First-principles data

Ni3AgN (Pm-3m), -1.5% biaxial strain in the (001) plane; PBEsol+DMFT; electronic heat capacity coefficient γ 24.985 mJ/(mol K²)
SnHfMoS6 (P3m1), at 4 GPa; PBEsol+DMFT; electronic heat capacity coefficient γ 7.227 mJ/(mol K²)